Computed values

Within r2SCAN+rVV10, C7H4N2F2 (space group P-1) is found to have an elastic stiffness constant C45 of -2.3 GPa, an elastic stiffness constant C46 of 0.4 GPa and an elastic stiffness constant C56 of -3.5 GPa.

SrMg5Ni2 (space group Immm) was studied in r2SCAN, where its elastic stiffness constant C44 equals 16.5 GPa, its elastic stiffness constant C55 equals 27.7 GPa and its elastic stiffness constant C66 equals 32.9 GPa.

BaS4Sn2 (space group Pnma, orthorhombic) was studied in r2SCAN+rVV10, where its elastic stiffness constant C44 equals 10.2 GPa, its elastic stiffness constant C55 equals 12.7 GPa and its elastic stiffness constant C66 equals 7.3 GPa.

SeTe2Y3 (space group C2/m, monoclinic) was studied in r2SCAN+rVV10, where its elastic stiffness constant C44 equals 55.4 GPa, its elastic stiffness constant C55 equals 55.4 GPa, its elastic stiffness constant C66 equals 33.0 GPa, its elastic stiffness constant C15 equals -28.1 GPa, its elastic stiffness constant C25 equals 28.3 GPa and its elastic stiffness constant C35 equals 0.4 GPa.

C16H23N3O6 (space group P1, triclinic) was studied in r2SCAN+rVV10, where its elastic stiffness constant C11 equals 26.9 GPa, its elastic stiffness constant C12 equals 10.9 GPa, its elastic stiffness constant C13 equals 13.1 GPa, its elastic stiffness constant C22 equals 18.7 GPa, its elastic stiffness constant C23 equals 9.1 GPa and its elastic stiffness constant C33 equals 20.8 GPa.

C6H6N4 (space group P2_1/c, monoclinic) was studied in r2SCAN+rVV10, where its elastic stiffness constant C11 equals 34.7 GPa, its elastic stiffness constant C12 equals 14.5 GPa, its elastic stiffness constant C13 equals 25.2 GPa, its elastic stiffness constant C22 equals 28.7 GPa, its elastic stiffness constant C23 equals 17.9 GPa and its elastic stiffness constant C33 equals 25.2 GPa.

GeSc2 (space group P4/nmm, tetragonal) was studied in r2SCAN, where its elastic stiffness constant C11 equals 136 GPa, its elastic stiffness constant C12 equals 52.6 GPa, its elastic stiffness constant C13 equals 42.7 GPa, its elastic stiffness constant C33 equals 211 GPa, its elastic stiffness constant C44 equals 60.2 GPa and its elastic stiffness constant C66 equals 71.3 GPa.

Within r2SCAN+rVV10, C4H5CdN2O4P (space group P2_1/c, monoclinic) is found to have an elastic stiffness constant C44 of 22.9 GPa, an elastic stiffness constant C55 of 8.9 GPa, an elastic stiffness constant C66 of 11.7 GPa, an elastic stiffness constant C15 of 4.5 GPa, an elastic stiffness constant C25 of 3.4 GPa and an elastic stiffness constant C35 of 1.8 GPa.

Within r2SCAN, Ba3O7Ru2 (space group I4/mmm, tetragonal) is found to have an elastic stiffness constant C11 of 261 GPa, an elastic stiffness constant C12 of 91.9 GPa, an elastic stiffness constant C13 of 69.8 GPa, an elastic stiffness constant C33 of 231 GPa, an elastic stiffness constant C44 of 50.5 GPa and an elastic stiffness constant C66 of 77.5 GPa.

Within r2SCAN, half-Heusler AuPbY is found to have an elastic stiffness constant C11 of 124 GPa, an elastic stiffness constant C12 of 58.1 GPa and an elastic stiffness constant C44 of 43.7 GPa.

Within r2SCAN+rVV10 and r2SCAN, ordered Mg0.25Hg0.75Te (space group I-42m, tetragonal) is found to have an elastic stiffness constant C11 of 51.7 GPa, an elastic stiffness constant C12 of 37.2 GPa, an elastic stiffness constant C13 of 37.0 GPa, an elastic stiffness constant C33 of 51.9 GPa, an elastic stiffness constant C44 of 19.0 GPa and an elastic stiffness constant C66 of 19.1 GPa.

Within r2SCAN, NiTa5 (space group C2/m, monoclinic) is found to have an elastic stiffness constant C46 of 3.0 GPa.